DFT results

compound; symmetry; method; unit cell volume (hexagonal axes) [Å³]; number of formula units Z
TlBi₂ScO₆; R3, rhombohedral; r²SCAN; 440.4; 3